Simulation summary

## CsIF (space group I4/mmm)
PET-MAD-S 1.6 (machine-learned potential) results
cell volume V (Z = 4): 412.6 Å³
volume per atom: 34.38 Å³

## ordered Si0.75Ge0.25O2 (space group P2)
r2SCAN results
unit cell volume (12 atoms): 96.10 Å³

## stibiocolumbite (NbO4Sb)
HSE06+D3 results
unit cell volume: 314.2 Å³
number of atoms in the cell: 24

## Al2H2Sr (space group P-3m1)
PBEsol results
cell volume (Z = 1): 79.84 Å³
volume per atom: 15.97 Å³

## Cu5Ni (space group P-6m2)
MACE-MPA-0 (machine-learned potential) results
cell volume (6 atoms): 70.80 Å³

## Bi2S3 (space group R-3m)
r2SCAN+D4 results
conventional cell volume (hexagonal axes): 394.5 Å³
number of atoms in the cell: 15

## AuLaSb (space group P6_3mc)
r2SCAN results
unit cell volume: 164.1 Å³
number of atoms in the cell: 6

## AlCoHfRh (space group F-43m)
r2SCAN results
unit-cell volume: 234.4 Å³
number of formula units Z: 4

## SrCd2Ge2 (space group I4/mmm)
r2SCAN results
unit cell volume (Z = 2): 239.2 Å³

## Co3Mn3Si2 (space group Im-3m)
PBE results
unit cell volume (32 atoms): 360.0 Å³

## Ba2Cl6Mn (space group P2_1/c)
r2SCAN+U+rVV10 results
unit-cell volume (Z = 2): 497.3 Å³
volume per atom: 27.63 Å³

## AuKS (space group Pnma)
PET-MAD-S 1.6 (machine-learned potential) results
conventional cell volume: 375.5 Å³
number of atoms in the cell: 12

## OPo2Rb6 (space group P-3m1)
r2SCAN results
cell volume: 353.1 Å³
number of atoms in the cell: 9
volume per atom: 39.23 Å³

## MnNb2Pd (space group P4/mmm)
r2SCAN results
cell volume (4 atoms): 61.29 Å³

## CuHg2BSe4 (space group I-42m)
r2SCAN results
conventional cell volume: 362.7 Å³
number of formula units Z: 2

## CrCu2NZn (space group P4/mmm)
MACE-MPA-0 (machine-learned potential) results
unit cell volume: 58.52 Å³
number of atoms in the cell: 5

## Zn3CdS4 (space group Pm-3m)
r2SCAN+D4 results
volume of the conventional unit cell: 137.4 Å³
number of atoms in the cell: 8

## AsGa3InP3 (space group Amm2)
PBE+D3 results
cell volume V: 366.4 Å³
number of formula units Z: 2

## Au7Li (space group I4/mmm)
r2SCAN results
volume of the unit cell: 271.4 Å³
number of formula units Z: 2

## GeO4Si (space group P2_1)
MACE-MPA-0 (machine-learned potential) results
unit-cell volume: 190.4 Å³
number of formula units Z: 2

## Al2NbPt (space group P4/mmm)
WC results
cell volume (4 atoms): 61.72 Å³
volume per atom: 15.43 Å³

## C6H10Cl4N4Sn (space group P-1)
rVV10 results
unit cell volume: 336.2 Å³
number of atoms in the cell: 25

## Zr2AgGa (space group P4/mmm)
HISS results
unit-cell volume: 76.63 Å³
number of formula units Z: 1

## MoSnTe4 (space group P-6m2)
LDA results
cell volume V (6 atoms): 156.5 Å³

## Ni6SbSn (space group Pmm2)
r2SCAN results
cell volume: 100.2 Å³
number of formula units Z: 1
volume per atom: 12.53 Å³

## Ta4NiGa (space group I422)
r2SCAN results
conventional cell volume (12 atoms): 193.6 Å³

## BaGa3Al4 (space group P4/mmm)
PET-OMat-S (machine-learned potential) results
unit cell volume (8 atoms): 172.8 Å³

## InO4YZn (space group R3m)
HSE06 results
volume of the unit cell (hexagonal axes, 21 atoms): 285.0 Å³

## thortveitite-type In2O7Si2
r2SCAN results
unit-cell volume (Z = 2): 263.8 Å³

## LiNaO2 (space group P-6m2)
r2SCAN results
volume of the unit cell: 43.61 Å³
number of formula units Z: 1
volume per atom: 10.90 Å³

## S3SeSnV (space group P3m1)
SCAN+rVV10 results
cell volume V: 124.0 Å³
number of formula units Z: 1
volume per atom: 20.67 Å³

## AlFe (space group Pnma)
MACE-MPA-0 (machine-learned potential) results
unit cell volume: 100.9 Å³
number of atoms in the cell: 8
volume per atom: 12.61 Å³